Simulation summary

Hf6FeBi2 [P-62m, hexagonal] / r2SCAN meta-GGA / maximum spin moment within an atomic sphere 1.73 Bohr magnetons
La16Mg3Ni4Al [R3m] / r2SCAN meta-GGA / N(EF) 1.06 per eV per atom
Sr2NiBiN [P4/mmm, tetragonal] / r2SCAN meta-GGA / spectral width of the hyperbolic regime 2.13 eV / interband ε2 averaged over 800–2500 nm 3.8
Ac(OH)2Br [P2_1/m, monoclinic] / r2SCAN meta-GGA / energy separation between the two highest valence bands 0.00 eV
Ca2TiVO6 [P2_1/m, monoclinic] / r²SCAN+U shifted to the HSE06 gap / refractive index extrapolated to infinite wavelength 2.28 / optical dielectric constant 5.20 / n at 589 nm 2.43 / Δn (long-wavelength limit) 0.056 / birefringence at 589 nm 0.099 / E_onset (direct absorption, α = 1/μm) 2.37 eV
TaRuB [Pmma, orthorhombic] / r2SCAN meta-GGA / 5d-projected local density of states at the Fermi level per eV per tantalum atom 0.63 / 4d-projected local density of states at the Fermi level per eV per ruthenium atom 0.75 / 2p-projected local density of states at the Fermi level per eV per boron atom 0.11
SiGe7 [P-4m2], at 2 GPa / r2SCAN meta-GGA / lowest zone-center optical phonon frequency (negative if imaginary) 74.30 1/cm
BaSrO2 [R-3m, rhombohedral], n-type carriers / HSE06+SOC / (S²σ/τ)_max at T = 300 K 11 ×10¹⁰ W/(m K² s) / (S²σ/τ)_max at T = 600 K 30 ×10¹⁰ W/(m K² s) / (S²σ/τ)_max at T = 900 K 54 ×10¹⁰ W/(m K² s)
Mo6AlSi [Pm-3, cubic] / r2SCAN meta-GGA / shortest Mo–Mo distance 2.44 Å / shortest Mo–Si bond length 2.74 Å / shortest Mo–Al bond length 2.75 Å
BaI2·2H2O [C2/c] / r2SCAN meta-GGA / conduction-band density-of-states effective mass 0.31 m₀ / effective density of states in the conduction band at 300 K 4.3e+18 cm^-3 / gap to the next-higher conduction band 0.82 eV / hole effective mass 1.2 m₀ / hole DOS mass mdh 3.5 m₀ / effective density of states in the valence band at 300 K 1.6e+20 cm^-3
NbPd8Zn2 [C2/m, monoclinic] / r2SCAN meta-GGA / L* 84 / a* (CIELAB colour) -2 / color parameter b* 1 / C* 2
BaHfZnAs3 [P2_1/m, monoclinic] / r²SCAN+rVV10 / Im ε_inter at ħω = 3 eV 7.7 / Im ε_inter at ħω = 5 eV 11
cubic K2NiFe(CN)6 / r2SCAN meta-GGA / electron effective mass m* 4.30 m₀
CsTeSe3 [P21/c], I on Se's site, site 4e at 0.35 0.01 0.71, in the growth that favours it most / r²SCAN+rVV10 with HSE06 band edges / defect formation energy ΔHD,q (q = +1, EF = EV) 0.88 eV / defect formation energy ΔHD,q (q = -1, EF = EV) 1.71 eV
InSb3S6 [P2_1/m, monoclinic] / r²SCAN+rVV10 shifted to the HSE06 gap / calculated onset energy in excess of the band gap Eg 0.28 eV / E_onset (direct absorption, α = 10/μm) 2.61 eV / direct absorption coefficient at 589 nm 1.5 per μm / ideal solar cell efficiency for a 0.5 μm thick absorber with direct absorption only 18.5 %
D019 Fe3Ga, two-up, one-down spin sequence / DFT (PBEsol) / calculated band gap Eg 0.00 eV
L12 MnPd3 [Pm-3m] / r2SCAN meta-GGA (remark: the magnetic order is undecided) / maximum magnetic moment on an individual atom 4.18 Bohr magnetons / saturation magnetisation μ_0M_s 0.00 T / Fermi-level spin polarization magnitude 0.00 % / energy advantage of parallel spin alignment over the best alternative arrangement -4 meV per magnetic atom [lab value: MnPd3 (long-period Cu3Au-type superlattice, I4/mmm): ordered moment 4.1 μB (powder, for Mn, neutron diffraction)]
Ni5Si [Cmmm, orthorhombic] / r²SCAN+rVV10 / formation energy per atom -0.27 eV atom⁻¹
Ca2YTe3 [P-3m1, trigonal] / HSE06 hybrid DFT / elastic stiffness coefficient c33 74.45 GPa / elastic stiffness coefficient c44 39.12 GPa / Poisson's ratio (Voigt–Reuss–Hill average) 0.248 / polycrystalline longitudinal elastic wave velocity vl 4.154 km/s / vt (polycrystal) 2.404 km/s / Debye temperature derived from elastic moduli 253.2 K
Y5Ga2Si2 [Cmce, orthorhombic] / r2SCAN meta-GGA / Im ε_inter at ħω = 0.5 eV 45 / Im ε_inter at ħω = 0.75 eV 36 / Im ε_inter at ħω = 1 eV 24 / Im ε_inter at ħω = 1.25 eV 20 / Im ε_inter at ħω = 1.5 eV 17 / Im ε_inter at ħω = 2 eV 16
CsRb2NaW2S8 [P-3m1, trigonal] / HSE06+D3 / calculated band gap Eg 2.85 eV
MoCoGe [Pnma, orthorhombic] / r2SCAN meta-GGA / average spin moment per Co atom including induced moments 1.01 Bohr magnetons
Nb6Si [C2/m, monoclinic] / r2SCAN meta-GGA / D_calc 7.97 g cm⁻³ / energy relative to the most stable decomposition products 63 meV atom⁻¹ / cohesive energy 6.40 eV atom⁻¹ / DOS(EF) 0.98 per eV per atom
Sc4Ru3Cu [P4/mmm, tetragonal] / r2SCAN meta-GGA / C11 219 GPa / C12 107 GPa / C13 87.2 GPa / C33 229 GPa / C44 51.3 GPa / C66 70.1 GPa